Crystal	Symmetry	Theory	Result
YAu3S3	#13	PET-MAD, harmonic, at constant volume, on a structure that the potential relaxed and DFT didn't	constant-volume heat capacity CV at 298 K (MLIP, harmonic approximation) 161.0 J/(mol K)
BaGe6N8	#44	r2SCAN	entropy of lattice vibrations at 50 K 21 J/(mol K); entropy of lattice vibrations at 100 K 74 J/(mol K); entropy of lattice vibrations at 200 K 183 J/(mol K); entropy of lattice vibrations at 298 K 276 J/(mol K); entropy of lattice vibrations at 600 K 488 J/(mol K); entropy of lattice vibrations at 1000 K 666 J/(mol K)
Cu2SiSe4	#121	PBEsol+DMFT	Sommerfeld coefficient γ 13.104 mJ/(mol K²)
Cu4AgBe3	#123	a learned potential, harmonic, on a structure that the potential relaxed and DFT didn't	upper edge divided by lower edge of the lowest-frequency gap in the phonon spectrum computed with a machine-learning force field (1 without a gap) 1.81; zero-point energy from a machine-learned potential 46.2 meV atom⁻¹; harmonic lattice entropy at 298 K from ML force field phonons 212.8 J/(mol K)